DFT results

orthorhombic antiperovskite Ca₃GeO in Pnma / HSE06 with spin–orbit coupling / a-axis electrical conductivity per relaxation time σ/τ of the undoped material at 300 K: 4.2e-06 ×10¹⁸ per Ω m s / a-axis electrical conductivity per relaxation time σ/τ of the undoped material at 600 K: 0.0075 ×10¹⁸ per Ω m s / a-axis electrical conductivity per relaxation time σ/τ of the undoped material at 900 K: 0.12 ×10¹⁸ per Ω m s / relaxation-time-normalized electrical conductivity of the undoped crystal parallel to the b axis at 900 K: 0.12 ×10¹⁸ per Ω m s
monoclinic Au₂Bi₃ in P2₁/m / r²SCAN+rVV10 / ħω_p: 5.17 eV / rms Fermi velocity ⟨v_F²⟩^(1/2): 8.25 ×10⁵ m/s / ρλ: 15.9 ×10⁻¹⁶ Ω m² / minimum unscreened plasma frequency: 3.91 eV / largest principal value of ω_p: 5.79 eV / electrical resistivity times electron mean free path (ρ·λ) for transport along the best axis: 13.1 ×10⁻¹⁶ Ω m²
orthorhombic Cs₂MnS₂ in Ibam / r²SCAN+rVV10 / magnetic moment: 0.00 Bohr magnetons per atom
YHf2Ni9 in R-3m / DFT-r2SCAN / volume dependence of the magnetic moment, ∂ln m/∂ln V: 3.66 / bulk modulus B: 182 GPa